First-principles data

Sc6Co5Ru in No. 71 by DFT-r2SCAN → mean Bader atomic volume of scandium 10.6 Å^3, mean Bader atomic volume of cobalt 19.9 Å^3, mean Bader atomic volume of ruthenium 24.1 Å^3
Sr4Rh9Ga5 in R-3m by DFT-r2SCAN → mean Bader atomic volume of strontium 17.4 Å^3, mean Bader atomic volume of rhodium 20.7 Å^3, mean Bader atomic volume of gallium 14.0 Å^3
Ni2PtSn6 in P-31m by DFT-r2SCAN → mean Bader atomic volume of nickel 16.0 Å^3, mean Bader atomic volume of platinum 26.1 Å^3, mean Bader atomic volume of tin 23.9 Å^3
Sc6InAl5 in Immm by DFT-r2SCAN → mean Bader atomic volume of scandium 12.8 Å^3, mean Bader atomic volume of indium 28.8 Å^3, mean Bader atomic volume of aluminum 26.2 Å^3
BaSrRu2Ge2 in P4mm by DFT-r2SCAN → mean Bader atomic volume of barium 32.4 Å^3, mean Bader atomic volume of strontium 23.7 Å^3, mean Bader atomic volume of ruthenium 19.9 Å^3, mean Bader atomic volume of germanium 27.3 Å^3
La4Co2Sn in No. 9 by DFT-r2SCAN → mean Bader atomic volume of lanthanum 25.9 Å^3, mean Bader atomic volume of cobalt 24.4 Å^3, mean Bader atomic volume of tin 37.6 Å^3
Ir2AgZn9 in No. 123 by DFT-r2SCAN → mean Bader atomic volume of iridium 19.7 Å^3, mean Bader atomic volume of silver 17.6 Å^3, mean Bader atomic volume of zinc 12.3 Å^3
Ba2Cu2In in No. 65 by DFT-r2SCAN → mean Bader atomic volume of barium 29.2 Å^3, mean Bader atomic volume of copper 24.2 Å^3, mean Bader atomic volume of indium 42.0 Å^3
SrPd4CuSn2 in No. 166 by DFT-r2SCAN → mean Bader atomic volume of strontium 19.9 Å^3, mean Bader atomic volume of palladium 21.1 Å^3, mean Bader atomic volume of copper 11.6 Å^3, mean Bader atomic volume of tin 20.3 Å^3
Sr2MgSi2O7 in No. 14 by DFT-r2SCAN → mean Bader atomic volume of strontium 17.0 Å^3, mean Bader atomic volume of magnesium 5.0 Å^3, mean Bader atomic volume of silicon 2.8 Å^3, mean Bader atomic volume of oxygen 16.8 Å^3
Ca2Rh2InSn3 in No. 8 by DFT-r2SCAN → mean Bader atomic volume of calcium 14.2 Å^3, mean Bader atomic volume of rhodium 23.6 Å^3, mean Bader atomic volume of indium 24.3 Å^3, mean Bader atomic volume of tin 26.0 Å^3
Rb6HgBr8 in No. 148 by r²SCAN+rVV10 → mean Bader atomic volume of rubidium 28.2 Å^3, mean Bader atomic volume of mercury 21.4 Å^3, mean Bader atomic volume of bromine 41.5 Å^3
MnTiS4 in No. 10 by r²SCAN+rVV10 → mean Bader atomic volume of manganese 9.0 Å^3, mean Bader atomic volume of titanium 8.6 Å^3, mean Bader atomic volume of sulfur 23.7 Å^3
CaPd4Ga2 in P42/mnm by DFT-r2SCAN → mean Bader atomic volume of calcium 13.6 Å^3, mean Bader atomic volume of palladium 19.2 Å^3, mean Bader atomic volume of gallium 14.8 Å^3
TiPt6In in No. 123 by DFT-r2SCAN → mean Bader atomic volume of titanium 8.7 Å^3, mean Bader atomic volume of platinum 17.2 Å^3, mean Bader atomic volume of indium 13.0 Å^3
MgIrGa5 in No. 123 by DFT-r2SCAN → mean Bader atomic volume of magnesium 5.5 Å^3, mean Bader atomic volume of iridium 23.6 Å^3, mean Bader atomic volume of gallium 17.8 Å^3
Au4In3Sb in No. 25 by DFT-r2SCAN → mean Bader atomic volume of gold 23.3 Å^3, mean Bader atomic volume of indium 18.9 Å^3, mean Bader atomic volume of antimony 22.3 Å^3
AcSiBO5 in No. 152 by DFT-r2SCAN → mean Bader atomic volume of actinium 20.8 Å^3, mean Bader atomic volume of silicon 2.8 Å^3, mean Bader atomic volume of boron 1.2 Å^3, mean Bader atomic volume of oxygen 14.5 Å^3
Ba8NiAgAu2 in No. 10 by DFT-r2SCAN → mean Bader atomic volume of barium 45.2 Å^3, mean Bader atomic volume of nickel 46.3 Å^3, mean Bader atomic volume of silver 57.2 Å^3, mean Bader atomic volume of gold 55.4 Å^3
CsCoF4 in P-1 by r²SCAN+U → mean Bader atomic volume of cesium 35.3 Å^3, mean Bader atomic volume of cobalt 7.3 Å^3, mean Bader atomic volume of fluorine 15.3 Å^3
C10H5Cl2NO2 in P-1 by r²SCAN+rVV10 → mean Bader atomic volume of carbon 8.9 Å^3, mean Bader atomic volume of hydrogen 5.3 Å^3, mean Bader atomic volume of oxygen 17.0 Å^3, mean Bader atomic volume of nitrogen 13.6 Å^3, mean Bader atomic volume of chlorine 28.1 Å^3
TiMoN in No. 129 by DFT-r2SCAN → mean Bader atomic volume of titanium 8.4 Å^3, mean Bader atomic volume of molybdenum 15.9 Å^3, mean Bader atomic volume of nitrogen 11.0 Å^3
Ti2NiGa3 in No. 25 by DFT-r2SCAN → mean Bader atomic volume of titanium 11.1 Å^3, mean Bader atomic volume of nickel 15.1 Å^3, mean Bader atomic volume of gallium 16.7 Å^3
C18H20N8O2Pd in No. 2 by r²SCAN+rVV10 → mean Bader atomic volume of palladium 18.6 Å^3, mean Bader atomic volume of carbon 9.4 Å^3, mean Bader atomic volume of oxygen 15.2 Å^3, mean Bader atomic volume of nitrogen 17.5 Å^3, mean Bader atomic volume of hydrogen 5.0 Å^3